Simulation summary

With r2SCAN meta-GGA, we obtain for AlWTi2 (P4/mmm) a cell volume V of 64.41 Å³, a number of formula units Z of 1 and a volume per atom of 16.10 Å³.

With r2SCAN+rVV10, we obtain for Sr2Pt (C2/m) a volume of the conventional unit cell (12 atoms) of 419.8 Å³.

Calculations on ZnPd2Ir (I4/mmm) with r2SCAN meta-GGA yield a volume of the unit cell (Z = 2) of 114.7 Å³.

Calculations on SrFe2PAs (I4mm) with DFT (PBEsol) yield a cell volume of 165.3 Å³ and a number of atoms in the cell of 10.

Calculations on Pt2NiSc3 (P-3m1) with DFT-LDA yield a unit-cell volume (6 atoms) of 96.94 Å³ and a volume per atom of 16.16 Å³.

With r2SCAN meta-GGA, we obtain for NiPd2 (I4/mmm) a cell volume V of 81.74 Å³, a number of atoms in the cell of 6 and a volume per atom of 13.62 Å³.

Calculations on GaNi2Gd (Pnma) with r2SCAN meta-GGA yield a volume of the unit cell (Z = 4) of 258.1 Å³.

With r2SCAN+rVV10, we obtain for strontium phosphide (Ia-3) a conventional cell volume (Z = 16) of 2855 Å³.

With DFT (PBEsol), we obtain for In3GaP3As (Amm2) a cell volume of 394.3 Å³, a number of atoms in the cell of 16 and a volume per atom of 24.64 Å³.

Calculations on W3Nb (Pm-3m) with PET-OMAD-S (machine-learned potential) yield a unit cell volume (Z = 1) of 66.00 Å³.

Calculations on In2PAs (I-42d) with r2SCAN meta-GGA yield a unit-cell volume of 433.3 Å³ and a number of formula units Z of 4.

Calculations on Ba2SbO2SI (P21/m) with r2SCAN+rVV10 yield a conventional cell volume (14 atoms) of 374.5 Å³.

With r2SCAN meta-GGA, we obtain for Ni2SbBr (P-6m2) (remark: doubtful: it relaxed to a cell whose proportions differ from the given one's by over 8%) a unit cell volume (4 atoms) of 73.00 Å³.

With optB88-vdW, we obtain for 2H-WSe2 (P63/mmc) a cell volume of 127.1 Å³, a number of atoms in the cell of 6 and a volume per atom of 21.18 Å³.

With mBEEF, we obtain for CuAu2Hf (P4/mmm) a volume of the unit cell of 65.38 Å³ and a number of formula units Z of 1.

Calculations on stannite-type HgCu2SiTe4 with r2SCAN meta-GGA yield a unit cell volume of 448.3 Å³ and a number of atoms in the cell of 16.

Calculations on Sc3Fe2Ge3 (Cmcm) with r2SCAN meta-GGA yield a cell volume of 546.6 Å³, a number of atoms in the cell of 32 and a volume per atom of 17.08 Å³.

Calculations on columbite titania with r2SCAN meta-GGA yield a cell volume (12 atoms) of 122.6 Å³ and a volume per atom of 10.22 Å³.

Calculations on TiTaTeI7 (P2) with r2SCAN+D4 yield a unit-cell volume (Z = 2) of 746.2 Å³.

With r2SCAN meta-GGA, we obtain for Ga5Rh2Co2Li2 (R-3m) a volume of the conventional unit cell (hexagonal axes) of 430.0 Å³ and a number of atoms in the cell of 33.

Calculations on La2MnCoSi2 (P-4m2) with DFT (PBE) yield a unit cell volume (Z = 1) of 122.1 Å³.

With vdW-DF2, we obtain for cubic zirconium mononitride a unit cell volume (Z = 4) of 103.6 Å³.

With r2SCAN meta-GGA, we obtain for Mn16Ta17Zr4 (I4/mmm) a volume of the unit cell of 1130 Å³ and a number of formula units Z of 2.

With r2SCAN meta-GGA, we obtain for CaInGa (P63mc) a unit cell volume (Z = 2) of 143.8 Å³.